At the r2SCAN level, tetragonal Nd₂Ni₂Cd intermetallic (P4/mbm, tetragonal) shows a DOS at the Fermi level of 0.63 per eV per atom. According to r2SCAN, tetragonal Nd₂MgNi₂ intermetallic (P4/mbm, tetragonal) has a DOS at the Fermi level of 0.69 per eV per atom. According to r2SCAN, hexagonal Zr₆NiGa₂ intermetallic (P6̄2m, hexagonal) has a DOS at the Fermi level of 1.07 per eV per atom. According to r2SCAN, monoclinic LaAu₁₁Zn intermetallic (C2/m, monoclinic) has a DOS at the Fermi level of 0.27 per eV per atom. According to r2SCAN, orthorhombic SrCu₅As₃ (strontium copper arsenide) (Cmcm, orthorhombic) has a DOS at the Fermi level of 0.34 per eV per atom. At the r2SCAN level, tetragonal YFe₄Ge₂ (yttrium iron germanide) (P4₂/mnm, tetragonal) shows a DOS at the Fermi level of 0.50 per eV per atom. At the r2SCAN level, orthorhombic La₃Cu₄Ga₄ intermetallic (Immm, orthorhombic) shows a DOS at the Fermi level of 0.80 per eV per atom. According to r2SCAN, cubic TiRhPdCu intermetallic (F4̄3m, cubic) has a DOS at the Fermi level of 0.37 per eV per atom. According to r2SCAN, orthorhombic Ag₄AuGa intermetallic (Amm2, orthorhombic) has a DOS at the Fermi level of 0.24 per eV per atom. At the r2SCAN level, monoclinic La₂PdZn₂ intermetallic (C2/m, monoclinic) shows a DOS at the Fermi level of 0.68 per eV per atom. At the r2SCAN level, hexagonal Ca₂NiAl₃ intermetallic (P6₃/mmc, hexagonal) shows a DOS at the Fermi level of 0.45 per eV per atom. According to r2SCAN, LaMn4P12 (Im-3) has a DOS at the Fermi level of 0.28 per eV per atom. According to r2SCAN, tetragonal Ba₅Au₂Sn intermetallic (I4/mcm, tetragonal) has a DOS at the Fermi level of 0.76 per eV per atom. At the r2SCAN+rVV10 level, orthorhombic Sr₄Rh intermetallic (Cmce, orthorhombic) shows a DOS at the Fermi level of 0.69 per eV per atom. At the r2SCAN+rVV10 level, monoclinic Sn₄PSe₃ (P2/c, monoclinic) shows a DOS at the Fermi level of 0.34 per eV per atom. According to r2SCAN, Y4Ge2SeS (P2/m) has a DOS at the Fermi level of 0.14 per eV per atom. At the r2SCAN level, orthorhombic LuZn₃ intermetallic (Pnma, orthorhombic) shows a DOS at the Fermi level of 0.38 per eV per atom. At the r2SCAN level, cubic Ta₆PtIn intermetallic (Pm3̄, cubic) shows a DOS at the Fermi level of 1.32 per eV per atom. At the r2SCAN level, rhombohedral Mg₂PtCu₃ intermetallic (R3̄m, rhombohedral) shows a DOS at the Fermi level of 0.26 per eV per atom. According to r2SCAN, trigonal Zr₂Rh₃Cu intermetallic (P3̄m1, trigonal) has a DOS at the Fermi level of 0.32 per eV per atom. At the r2SCAN level, tetragonal SmTiGe (samarium titanium germanide) (P4/nmm, tetragonal) shows a DOS at the Fermi level of 0.61 per eV per atom. At the r2SCAN level, tetragonal CrMn₂ZnN (chromium manganese zinc nitride) (P4/mmm, tetragonal) shows a DOS at the Fermi level of 0.20 per eV per atom. According to r2SCAN, tetragonal Nb₅P₄ (niobium phosphide) (I4/m, tetragonal) has a DOS at the Fermi level of 0.37 per eV per atom. At the r2SCAN level, orthorhombic WCoRuIr intermetallic (Pmmm, orthorhombic) shows a DOS at the Fermi level of 0.48 per eV per atom.